DFT results

Within r2SCAN+U, trigonal I₆LiNpTl (P3̄1c) is found to have a cell volume V of 785.0 Å³, a number of atoms in the cell of 18 and a volume per atom of 43.61 Å³.
Within SevenNet-l3i5 (machine-learned potential), orthorhombic GePt₂Si (Pmn2₁) is found to have a volume of the unit cell of 129.6 Å³ and a number of formula units Z of 2.
monoclinic MoSe₃TeV (Cm) was studied in rev-vdW-DF2, where its unit cell volume equals 255.0 Å³ and its number of formula units Z equals 2.
Within LDA, tetragonal Cd₂MgSe₅Zn₂ (I4̄m2) is found to have a conventional cell volume of 496.5 Å³ and a number of atoms in the cell of 20.